Simulation summary

Within r²SCAN, orthorhombic HfZr2In3 (#65) is found to have a volume of 21.7 Å3/atom.
Within LDA, Sr2ZnTe2F2 (P-4m2) is found to have a volume of 22.6 Å3/atom.